Simulation summary

BeRbAs (space group P6₃/mmc); HSE06; cell volume (Z = 2): 146.3 Å³
YCu3O6 (space group C2/m); r²SCAN; cell volume: 229.2 Å³; number of formula units Z: 2
SiB₂O₅ (space group C2); r2SCAN+rVV10; cell volume: 219.8 Å³; number of formula units Z: 2; volume per atom: 13.74 Å³
MgAl2S4 (space group R-3m); r2SCAN+rVV10; cell volume (hexagonal axes, 21 atoms): 428.3 Å³; volume per atom: 20.40 Å³
CdIn₂MgCl₆ (space group R3); PET-OMAD-S (machine-learned potential); cell volume (hexagonal axes): 757.7 Å³; number of atoms in the cell: 30; volume per atom: 25.26 Å³
Ti2NbBi (space group P4/mmm); LDA; cell volume: 71.35 Å³; number of atoms in the cell: 4
HgSn2Se2Te (space group P3m1); BEEF-vdW; cell volume: 176.4 Å³; number of formula units Z: 1; volume per atom: 29.40 Å³
γ-Ge₃N₄ (space group Fd-3m); PBEsol; cell volume: 561.2 Å³; number of formula units Z: 8; volume per atom: 10.02 Å³
Zn₂Hg₂SSe₃ (space group R3m); PET-OMAD-S (machine-learned potential); cell volume (hexagonal axes): 590.1 Å³; number of formula units Z: 3
LiSbTe₂ (space group P4mm); r²SCAN; cell volume (Z = 1): 118.9 Å³
Al₃N₂As (space group Imm2); MACE-MPA-0 (machine-learned potential); cell volume (12 atoms): 163.8 Å³
Hf2PdIn (space group P4/mmm); WC; cell volume: 76.68 Å³; number of formula units Z: 1; volume per atom: 19.17 Å³
Pb₆Ni₂SrBa (space group Amm2); LDA; cell volume: 524.6 Å³; number of formula units Z: 2; volume per atom: 26.23 Å³
Ag (space group R-3m); SCC-DFTB (tight binding); cell volume (hexagonal axes, 9 atoms): 173.4 Å³
AlIn₃P₄ (space group R3m); PBEsol; cell volume (hexagonal axes): 578.1 Å³; number of atoms in the cell: 24
ZnLa₂Mg (space group P4/mmm); vdW-DF2; cell volume: 123.1 Å³; number of formula units Z: 1; volume per atom: 30.77 Å³
HgMgSe₂ (space group Pmn2₁); HSE06; cell volume (8 atoms): 205.9 Å³
PtSeTe (space group P2₁/m); PBEsol; cell volume: 132.6 Å³; number of atoms in the cell: 6
fcc Au; r²SCAN; cell volume: 70.37 Å³; number of atoms in the cell: 4
BaTe₃ (space group P-42₁m); r2SCANh; cell volume: 289.8 Å³; number of atoms in the cell: 8
MoSnN₂ (space group Pbca); r2SCAN+rVV10; cell volume (32 atoms): 448.6 Å³
zinc-blende ZnTe; BEEF-vdW; cell volume (Z = 4): 241.9 Å³
IrTlBr₆ (space group C2/m); r2SCAN+rVV10; cell volume: 531.0 Å³; number of formula units Z: 2; volume per atom: 33.19 Å³
B19 AuTi; r²SCAN; cell volume (4 atoms): 67.44 Å³; volume per atom: 16.86 Å³
V₇Ta₃C₆ (space group P-62m); PET-MAD-S 1.6 (machine-learned potential); cell volume: 166.7 Å³; number of formula units Z: 1
bismuthinite (Bi2S3) (space group Pnma); PBE; cell volume: 533.8 Å³; number of formula units Z: 4; volume per atom: 26.69 Å³
Ga₄AsBi₃ (space group P-43m); PBEsol; cell volume (Z = 1): 234.2 Å³
ordered scheelite-type Mo₂FeBi₃O₁₂; r2SCAN+U; cell volume (72 atoms): 995.8 Å³
Sn₄Ga₂Mn₆Zr (space group P6/mmm); r²SCAN; cell volume: 233.5 Å³; number of formula units Z: 1
Mn2In2O7 (space group Fd-3m); r²SCAN; cell volume (88 atoms): 917.8 Å³
Cd₃Se₂S (space group Cc); HSE06; cell volume: 665.5 Å³; number of atoms in the cell: 24; volume per atom: 27.73 Å³
WNb₂Zr₃N₆ (space group P3m1); AM05; cell volume: 131.1 Å³; number of formula units Z: 1; volume per atom: 10.93 Å³